Calculated properties

Calculations on Sr4Al6O12Se [I-43m] with r2SCAN+U ΔSCF, scaled to measurement yield a predicted lowest Ce³⁺ 4f → 5d excitation energy of 3.80 eV.
With r2SCAN meta-GGA, we obtain for La2Mg17Ru4 [I-42m, No. 121] a ρλ product along the least favorable axis of 33.4 ×10⁻¹⁶ Ω m².
With r2SCAN meta-GGA, we obtain for CsNp(AsO4)2 [P-3, No. 147] a nearest-neighbour As–O distance of 1.63 Å, a nearest-neighbour Np–O distance of 2.14 Å and a nearest-neighbour Cs–O distance of 3.25 Å.
Calculations on Na-site Mg (Mg_Na) in Na2Ba2UO2S4 [P-1, No. 2] with r2SCAN with HSE06 band edges (remark: further charges may be stable) yield a number of unpaired electrons in the +1 charge state of 0.00 and a number of unpaired electrons in the 0 charge state of 1.
Calculations on Ti4Fe5Zn [P4/mmm, No. 123] with r2SCAN meta-GGA yield an absorptive part of the interband relative permittivity at 0.5 eV of 76, an absorptive part of the interband relative permittivity at 0.75 eV of 48, an absorptive part of the interband relative permittivity at 1 eV of 32, an absorptive part of the interband relative permittivity at 1.25 eV of 22, an absorptive part of the interband relative permittivity at 1.5 eV of 18 and an absorptive part of the interband relative permittivity at 2 eV of 17.
With r2SCAN meta-GGA, we obtain for Ni3TiS4 [P-43m, No. 215] an electronic DOS at the Fermi energy of 0.33 per eV per atom.
Calculations on a neutral P monovacancy (V_P) in ZnTa2(P2O7)3 [P21/c, No. 14] (4e (0.18, 0.6, 0.34), P-rich environment) with r2SCAN meta-GGA yield a ΔE_f of 11.6 eV.
With HSE06 hybrid DFT, we obtain for Cs2MnO4 [Pnma, No. 62] a calculated direct band gap of 1.97 eV.
Calculations on C9H20N2O4 [P21, No. 4] with r2SCAN+rVV10 yield an E above hull of 71 meV atom⁻¹, a cohesive energy of 4.35 eV/atom and a crystal density of 1.33 g/cm³.
With r2SCAN+rVV10, we obtain for DyYS2Br2 [Pmm2] (remark: 4f levels left out) an E above hull of 2 meV atom⁻¹ and a crystal density of 4.54 g/cm³.
Calculations on Rb2LiLuSb2 [Ibam, No. 72] with r2SCAN+rVV10 yield an antimony electric field gradient (V_zz) of 10.0 ×10²¹ V/m², a quadrupole asymmetry parameter for antimony of 0.15, a magnitude of the Sb quadrupole coupling constant of 132 MHz and a highest nuclear quadrupole resonance frequency of antimony of 39.4 MHz.
Calculations on ZnNiP2O7 [P21/c, No. 14] with r2SCAN+U and HSE06 yield an ion-clamped dielectric constant of 2.96, a phonon contribution to the static permittivity of 4.52, an optical refractive index of 1.72, an optical birefringence of 0.025, a below-gap reflectance of 0.070 and an optical polarizability of 11.2 Å³ per formula unit.
Calculations on C20H20AgF6N4Sb [I-4] with r2SCAN+rVV10 yield a mean Bader atomic volume of silver of 23.8 Å^3, a mean Bader atomic volume of antimony of 8.2 Å^3, a mean Bader atomic volume of carbon of 11.1 Å^3, a mean Bader atomic volume of nitrogen of 14.8 Å^3, a mean Bader atomic volume of hydrogen of 6.5 Å^3 and a mean Bader atomic volume of fluorine of 16.6 Å^3.
Calculations on a Si monovacancy (V_Si) in hafnon (HfSiO4) with HSE06 hybrid DFT (remark: v_Si(0) can rearrange into a lower defect; v_Si can rearrange into a lower defect) yield a metastable (+/0) CTL above the VBM of 0.06 eV and a metastable (+/0) CTL below the CBM of 7.18 eV.
With r2SCAN meta-GGA, we obtain for the (0001) surface of ZrBe4C3 [R-3m, No. 166] a γ_surf of 1.8 J m-2.
With r2SCAN meta-GGA, we obtain for BaLa2Ti3O10 [Cmcm] an n-type DOS effective mass of 1.3 m0, an effective density of states in the conduction band at 300 K of 3.6e+19 cm^-3, an energy of the next conduction band above the lowest one of 0.42 eV, a hole effective mass m_h* of 2.9 m0, a density-of-states mass m_d* for holes of 6.9 m0 and a valence band effective density of states N_v at 300 K of 4.6e+20 cm^-3.